{"compound": "CdZnTeSe", "space_group": "R3m", "system": "(11-20) surface, ending in CdZnTeSe over CdZnTeSe, from the bulk band edges", "method": "hybrid DFT (HSE06)", "surface EA [eV]": 4.2}
{"compound": "Y2Ag3BiS6", "space_group": "C2/m", "system": "(100) surface, ending in AgBiS2 over YAgS2, from the bulk band edges", "method": "DFT (r2SCAN)", "surface EA [eV]": 3.5}
{"compound": "Hg5SeTe4", "space_group": "I-4", "system": "(100) surface, 15.3 Å film", "method": "DFT-PBEsol", "surface EA [eV]": 4.6}
{"compound": "monoclinic Lu2O2(O2)", "space_group": "No. 12", "system": "(001) facet, top layer O, then Lu, from the bulk band edges", "method": "hybrid DFT (HSE06)", "surface EA [eV]": 0.8}
{"compound": "monoclinic KCrP2S7", "space_group": "No. 5", "system": "(001) facet, top layer a half-occupied layer of K, then S, from the bulk band edges", "method": "DFT (r2SCAN)", "surface EA [eV]": 3.0}
{"compound": "CaZrO3", "space_group": "R-3c", "system": "(10-11) surface, ending in half a plane of CaO over O, from the bulk band edges", "method": "DFT (r2SCAN)", "surface EA [eV]": 1.6}
{"compound": "monoclinic MgZn7O8", "space_group": "No. 8", "system": "(001) facet, top layer Zn2O2, then Zn2O2 and Zn2O2, from the bulk band edges", "method": "DFT (r2SCAN)", "surface EA [eV]": 4.8}
{"compound": "monoclinic PoHgSe2", "space_group": "No. 12", "system": "freestanding sheet, 2L", "method": "HSEsol", "surface EA [eV]": 4.0}
{"compound": "hexagonal Ba3Sr3As2P4", "space_group": "No. 189", "system": "(11-20) facet, top layer a half-occupied layer of Sr, then 2 Sr, from the bulk band edges", "method": "hybrid DFT (HSE06)", "surface EA [eV]": 1.4}
{"compound": "Ca2MgCrN4", "space_group": "Pmn21", "system": "(110) surface, ending in Mg over CaN, from the bulk band edges", "method": "DFT (r2SCAN)", "surface EA [eV]": 0.9}